orthorhombic MgZnSnO<sub>4</sub> (magnesium zinc tin oxide) (space group Imma, No. 74); DFT (r2SCAN); volume of the conventional unit cell (28 atoms) 320.9 Å³
tetragonal CuCaSF (space group P4/nmm, No. 129); hybrid DFT (HSE06); volume of the conventional unit cell 122.2 Å³; number of formula units Z 2